Computed values

Q: What does r2SCAN give for rhombohedral KPd2S3 in R-3m?
A: The hole mass (in the ab plane) is 2.3 m_e and the hole mass (along c) is 3.6 m_e.

Q: What does r2SCAN give for monoclinic Y2MgIrO6 in P2_1/c?
A: The hole mass (along b) is 2.6 m_e, the hole mass (at 18° from a) is 7.1 m_e and the hole mass (at 18° from the normal to the ab plane) is 17 m_e.

Q: What does r²SCAN+U+rVV10 give for monoclinic HgTi2I6 in C2/m?
A: The hole mass (along c) is 0.35 m_e, the hole mass (along b) is 0.69 m_e and the hole mass (along a) is 0.73 m_e.

Q: What does r²SCAN+rVV10 give for monoclinic TlRhF6 in C2/m?
A: The hole mass (at 17° from [10−1]) is 5.7 m_e and the hole mass (at 19° from [101]) is 12 m_e.